Q: What does DFT-r2SCAN give for Cs3W2Si2N8 (Pmm2)?
A: The unit cell volume is 281.4 Å³ and the number of formula units Z is 1.

Q: What does DFT-r2SCAN give for Li2Sc2W3TeO16 (P2)?
A: The unit cell volume (Z = 1) is 272.2 Å³.

Task: estimate the DFT-r2SCAN result for In3GaP3Sb (Cm).
Answer: unit cell volume (16 atoms) 422.2 Å³

Q: What does PBE+D3 give for SnS2 (P63/mmc)?
A: The unit cell volume (Z = 2) is 136.2 Å³.

Q: What does r²SCAN+rVV10 give for NaInSb2 (P-421m)?
A: The unit cell volume (Z = 2) is 239.9 Å³.

Task: estimate the rev-vdW-DF2 result for Sb8Se9 (R-3m).
Answer: unit cell volume (hexagonal axes) 1405 Å³, number of formula units Z 3 and volume per atom 27.55 Å³

Q: What does DFT-PBEsol give for VRuPt2 (P4/mmm)?
A: The unit cell volume is 55.71 Å³, the number of formula units Z is 1 and the volume per atom is 13.93 Å³.

Task: estimate the DFT-r2SCAN result for Sc2MgIn5 (Pbam).
Answer: unit cell volume 354.2 Å³, number of atoms in the cell 16 and volume per atom 22.14 Å³